DFT results

Formula, Space group, Theory, Result
Ga6InAs7, "R3m, no. 160", PBEsol, cell volume V (hexagonal axes) 985.3 Å³; number of formula units Z 3; volume per atom 23.46 Å³
Zr2BiNaO6, "P4/mmm, no. 123", SevenNet-l3i5 (machine-learned potential), cell volume V (Z = 1) 143.4 Å³
indium nitride, "P63/mmc, no. 194", PBEsol, cell volume V (4 atoms) 51.73 Å³
Ca3Mg4Ge4, Immm, r²SCAN, cell volume V (Z = 2) 491.7 Å³